Q: What does r2SCAN give for ZrAsSe (C2/m)?
A: The density of states N(E) averaged over approximately E_F ± 0.4 eV is 0.187 states/eV per atom.

Q: What does r2SCAN give for Ba₃Sn₂ (P4₃2₁2) (remark: signs depend on the cell's orientation)?
A: The r41^el is 0.00 pm/V.